Calculated properties

Zr8Zn3CdO2 (space group P1) was studied in DFT-HSE06, where its ΔEf equals -0.92 eV per atom.
rock-salt CsH (space group No. 225) was studied in DFT-PBEsol, where its ΔEf equals -0.20 eV per atom. When CsH (Fm-3m) is measured, the formation enthalpy is -50 kJ/mol (cubic).
tetragonal AgSrO2 (space group No. 123) was studied in mBEEF, where its ΔEf equals -1.69 eV per atom.
Within BLYP, orthorhombic VAgCs2S4 (space group No. 70) is found to have a ΔEf of -1.10 eV per atom.
Within DFT-r2SCAN, tetragonal Fe3V2Ta (space group No. 123) is found to have a ΔEf of -0.04 eV per atom.
rhombohedral In2Ti2N (space group No. 166) was studied in DFT-r2SCAN, where its ΔEf equals -0.89 eV per atom.
rhombohedral TiCrO3 (space group No. 161) was studied in DFT-r2SCAN, where its ΔEf equals -2.78 eV per atom.
Within PET-OMAD-S (machine-learned potential), hexagonal InNb4C2Se (space group No. 187) is found to have a ΔEf of -0.64 eV per atom.
Within r2SCAN+rVV10, monoclinic TiSi2O6 (space group No. 15) is found to have a ΔEf of -3.14 eV per atom.
monoclinic In2HgTe2Se2 (space group No. 3) was studied in mBEEF, where its ΔEf equals -0.44 eV per atom.
tetragonal Ti2PbBaO6 (space group No. 107) was studied in DFT-r2SCAN, where its ΔEf equals -2.98 eV per atom.
C4H10DyN3O12 (space group P-1) was studied in r2SCAN+rVV10, where its ΔEf equals -0.97 eV per atom.
Within DFT-r2SCAN, tetragonal AlPd4Sc3 (space group No. 139) is found to have a ΔEf of -0.91 eV per atom.
cubic ZnCu2Zr3 (space group No. 227) was studied in DFT-r2SCAN, where its ΔEf equals -0.16 eV per atom.
Within DFT-PBEsol, orthorhombic AlCuAgPt (space group No. 47) is found to have a ΔEf of -0.38 eV per atom.
hexagonal ordered Hg0.25Zn0.75S (space group No. 186) was studied in r2SCAN+rVV10, where its ΔEf equals -0.77 eV per atom.